Q: What does DFT (r2SCAN) give for Ba<sub>2</sub>GaAl<sub>2</sub> (space group C2/m)?
A: The elastic constant (C44) is 27.8 GPa, the elastic constant (C55) is 23.3 GPa, the elastic constant (C66) is 15.1 GPa, the elastic constant (C15) is -1.5 GPa, the elastic constant (C25) is -0.9 GPa and the elastic constant (C35) is -7.3 GPa.

Task: estimate the r2SCAN+rVV10 result for 1T-niobium(IV) telluride.
Answer: elastic constant (C11) 106 GPa, elastic constant (C12) 19.8 GPa, elastic constant (C13) 15.4 GPa, elastic constant (C33) 36.0 GPa, elastic constant (C44) 16.7 GPa and elastic constant (C14) -7.1 GPa

Task: estimate the DFT (r2SCAN) result for Sr2Pd3ZnAl4 (space group P-4m2).
Answer: elastic constant (C11) 114 GPa, elastic constant (C12) 51.9 GPa, elastic constant (C13) 71.1 GPa, elastic constant (C33) 99.8 GPa, elastic constant (C44) 24.5 GPa and elastic constant (C66) 14.4 GPa

Q: What does DFT (r2SCAN) give for La<sub>2</sub>PdPtZn<sub>4</sub> (space group Amm2)?
A: The elastic constant (C11) is 90.5 GPa, the elastic constant (C12) is 92.3 GPa, the elastic constant (C13) is 42.6 GPa, the elastic constant (C22) is 136 GPa, the elastic constant (C23) is 65.5 GPa and the elastic constant (C33) is 136 GPa.

Task: estimate the DFT (r2SCAN) result for Sc4Se3S (space group Cmmm).
Answer: elastic constant (C44) 27.7 GPa, elastic constant (C55) 87.3 GPa and elastic constant (C66) 34.1 GPa

Q: What does DFT (r2SCAN) give for CaPdIn<sub>3</sub> (space group I4mm)?
A: The elastic constant (C11) is 73.4 GPa, the elastic constant (C12) is 44.4 GPa, the elastic constant (C13) is 56.5 GPa, the elastic constant (C33) is 87.6 GPa, the elastic constant (C44) is 18.8 GPa and the elastic constant (C66) is 26.9 GPa.

Task: estimate the DFT (r2SCAN) result for Ti2NiZn (space group P4mm).
Answer: elastic constant (C11) 202 GPa, elastic constant (C12) 109 GPa, elastic constant (C13) 125 GPa, elastic constant (C33) 155 GPa, elastic constant (C44) 85.5 GPa and elastic constant (C66) 77.9 GPa

Q: What does DFT (r2SCAN) give for KC3O5N4H (space group P-1)?
A: The elastic constant (C11) is 28.4 GPa, the elastic constant (C12) is 16.6 GPa, the elastic constant (C13) is 10.9 GPa, the elastic constant (C22) is 39.5 GPa, the elastic constant (C23) is 7.0 GPa and the elastic constant (C33) is 26.1 GPa.

Task: estimate the DFT (r2SCAN) result for La<sub>2</sub>Ni<sub>3</sub>Ru (space group R-3m).
Answer: elastic constant (C11) 157 GPa, elastic constant (C12) 109 GPa, elastic constant (C13) 99.1 GPa, elastic constant (C33) 167 GPa, elastic constant (C44) 29.4 GPa and elastic constant (C14) 9.5 GPa

Q: What does DFT (r2SCAN) give for Zr<sub>6</sub>TiIn (space group P4/mmm)?
A: The elastic constant (C11) is 123 GPa, the elastic constant (C12) is 86.6 GPa, the elastic constant (C13) is 79.0 GPa, the elastic constant (C33) is 129 GPa, the elastic constant (C44) is 55.1 GPa and the elastic constant (C66) is 65.0 GPa.

Task: estimate the DFT (r2SCAN) result for Nb<sub>3</sub>V<sub>2</sub>B<sub>6</sub> (space group Cmmm).
Answer: elastic constant (C11) 596 GPa, elastic constant (C12) 118 GPa, elastic constant (C13) 155 GPa, elastic constant (C22) 579 GPa, elastic constant (C23) 161 GPa and elastic constant (C33) 493 GPa

Q: What does DFT (r2SCAN) give for Ag6Se2S (space group C2/c) (remark: elastically unstable)?
A: The elastic constant (C46) is -1.6 GPa.

Task: estimate the DFT (r2SCAN) result for MgMnZrS4 (space group Imma).
Answer: elastic constant (C44) 33.0 GPa, elastic constant (C55) 34.0 GPa and elastic constant (C66) 13.2 GPa

Task: estimate the DFT (r2SCAN) result for Ba<sub>2</sub>Sr<sub>8</sub>Mg (space group C2/m).
Answer: elastic constant (C46) 4.5 GPa

Q: What does DFT (r2SCAN) give for Mn<sub>2</sub>Cu<sub>3</sub>Au<sub>4</sub> (space group C2/m)?
A: The elastic constant (C44) is 64.4 GPa, the elastic constant (C55) is 37.6 GPa, the elastic constant (C66) is 62.5 GPa, the elastic constant (C15) is 17.6 GPa, the elastic constant (C25) is 0.4 GPa and the elastic constant (C35) is -15.8 GPa.

Q: What does DFT (r2SCAN) give for Heusler LiNi2Ge (space group Fm-3m)?
A: The elastic constant (C11) is 160 GPa, the elastic constant (C12) is 142 GPa and the elastic constant (C44) is 111 GPa.